Computed values

compound & space group & functional & unit cell volume [Å³] & number of atoms in the cell \\
\hline
tantalum (Ta) & Im-3m & PBEsol & 35.36 & 2 \\